Simulation summary

Task: estimate the r2SCAN+rVV10 result for Sr2As3O9I (space group P-3).
Answer: calculated band gap 2.97 eV

Q: What does DFT (r2SCAN) give for Y2CuAs (space group #38)?
A: The logarithmic derivative of the magnetic moment with respect to volume is 0.08 and the K is 83.9 GPa.

Q: What does DFT (r2SCAN) give for Sr3La(CN2)2F5 (space group #8)?
A: The mh* (19° from a) is 2.8 m_0, the hole eff. mass (19° from ab-plane normal) is 3.3 m_0 and the m*h,b is 5.8 m_0.

Task: estimate the DFT (r2SCAN) result for In3Al2AsSb4 (space group #160).
Answer: V/N 31.5 Å3/atom